Calculated properties

Ca4HF8 in R-3m; r2SCAN, harmonic; first phonon band gap edge ratio from r2SCAN (upper/lower, 1 when there is no gap): 1.3; zero-point energy (ZPE) calculated with r2SCAN: 61.1 meV/atom; r2SCAN phonon entropy Sph(298 K): 286 J/(mol K)
cubic Li2PtAl in F-43m; DFT (PBEsol); softest optical mode frequency at q = 0 (negative if unstable): 210.5 cm-1; direction-averaged CLTE at 300 K: 14.23 ×10⁻⁶ K⁻¹; Grüneisen constant γ at 300 K: 1.489; heat capacity at 300 K under constant pressure: 86.92 J/(mol K); S_298.15: 99.68 J/(mol K)
CsCl-type IrGa in Pm-3m; DFT (PBEsol); direction-averaged CLTE at 300 K: 9.623 ×10⁻⁶ K⁻¹; Grüneisen constant γ at 300 K: 2.477; heat capacity at 300 K under constant pressure: 48.48 J/(mol K); S_298.15: 69.86 J/(mol K)
NaCo2O4 in Pmmn, double counting: following, kelvin: 600; PBEsol+DMFT at 600 K, paramagnetic; DMFT gap in the paramagnetic phase: 0.0 eV; m*/m_DFT from DMFT: 1.8; linear specific-heat coefficient γ (DMFT, per f.u.): 26.2 mJ/(mol K²); maximum persistent local moment μ_loc (one Cartesian component, paramagnetic DMFT): 0.5 μ_B; largest DMFT instantaneous on-site magnetic moment (z component): 1.35 μ_B; vs observed: NaCo2O4 (P63/mmc): Sommerfeld coefficient 49.98 mJ/(mol K²) (approximate value)
hexagonal Mn2Ge in P-62m; a learned potential, harmonic, at constant volume, on a structure that the potential relaxed and DFT didn't; harmonic heat capacity at 298 K by a learned potential: 69.3 J/(mol K)
trogtalite (CoSe2); PET-OMAD-S (machine-learned potential); softest optical mode frequency at q = 0 (negative if unstable): 108.3 cm-1; direction-averaged CLTE at 300 K: 11.49 ×10⁻⁶ K⁻¹; Grüneisen constant γ at 300 K: 1.717; heat capacity at 300 K under constant pressure: 71.10 J/(mol K); S_298.15: 90.12 J/(mol K); vs observed: heat capacity 75.6 J/(mol K) (298.15 K, extrapolated from heat capacity measurements), standard entropy 97.2 J/(mol K) (298 K, slightly extrapolated from data up to 282 K, read from graph)
orthorhombic TaRhGe in Pnma, element: Ge; PBEsol, harmonic; top-to-bottom frequency ratio of the lowest-lying gap in the PBEsol phonon spectrum (1 when there is no gap): 1.08; E_ZPE from PBEsol phonons: 32.7 meV/atom; vibrational entropy at 298 K (PBEsol): 97.2 J/(mol K); PBEsol germanium phonon band center: 228 cm-1; Ge-sublattice mean force constant with the PBEsol functional: 245 N/m; PBEsol rms displacement of Ge along one axis at 0 K: 0.035 Å
cubic ordered Ta0.5Nb0.5 in Pm-3m; PET-OMAD-S (machine-learned potential); direction-averaged CLTE at 300 K: 8.487 ×10⁻⁶ K⁻¹; Grüneisen constant γ at 300 K: 1.785; heat capacity at 300 K under constant pressure: 24.48 J/(mol K); S_298.15: 40.73 J/(mol K)